Sr2CuO3 (Immm) was studied in MS1, where its cell volume equals 177.7 Å³, its number of formula units Z equals 2 and its volume per atom equals 14.81 Å³.

Within HSE, La2Co4SbAs3 (#38) (remark: doubtful: the cell isn't fully relaxed) is found to have a unit cell volume of 389.9 Å³, a number of formula units Z of 2 and a volume per atom of 19.50 Å³.

Within r2SCAN+D3(BJ), TlHTe (P-1) is found to have a conventional cell volume (6 atoms) of 179.3 Å³.

Within HSE, Nd3YAl4O12 (#167) is found to have a volume of the conventional unit cell (hexagonal axes) of 1252 Å³ and a number of atoms in the cell of 120.